First-principles data

DFT-r2SCAN gives tetragonal As2NiPdSr (I4/mmm) a Ni 3d orbital occupancy per atom of 8.9, a mean energy of the filled nickel 3d states measured from the Fermi level of -2.12 eV, a Pd 4d orbital occupancy per atom of 9.3, a mean energy of the filled palladium 4d states measured from the Fermi level of -2.86 eV, an As 4s orbital occupancy per atom of 1.7 and a mean energy of the filled arsenic 4s states measured from the Fermi level of -11.33 eV.